Calculated properties

When Hg₃Mg₅S₇Se (P3m1) is calculated with MS2 (remark: doubtful: it includes the strain energy of another functional's geometry), the enthalpy of formation is -1.03 eV atom⁻¹.

When AlSe (Pnnm) is calculated with DFT (LDA) (remark: doubtful: it includes the strain energy of another functional's geometry), the enthalpy of formation is -0.60 eV atom⁻¹.

When TlErIn₂Br₆ (R3) is calculated with r2SCAN+rVV10, the enthalpy of formation is -1.30 eV atom⁻¹.

When a randomly substituted solid solution of Sr₂Co₀.₅Ca₀.₅WO₆ (P1̄) is calculated with r2SCAN+U, the enthalpy of formation is -2.83 eV atom⁻¹.